compound	space group	case	method	result
Zn3CdSe4	P-43m	Se 3d photoelectron line, reference: 2H-NbSe2, in space group 194	DFT-r2SCAN	binding energy with respect to the top of the valence band 53.33 eV; binding energy shift ΔE_B 0.23 eV; core-level shift excluding final-state screening -0.50 eV; screening contribution to ΔE_B 0.73 eV
pyrochlore silver antimonate	-	-	DFT-r2SCAN	elastic tensor component C11 233 GPa; elastic tensor component C12 107 GPa; elastic tensor component C44 83.1 GPa
Ga5Rh6Cr	Cmmm	-	DFT-r2SCAN	net magnetization 0.0 μB per atom
OsRuTe4	P2/m	-	DFT-r2SCAN	E_g (r2SCAN, no SOC) 0.62 eV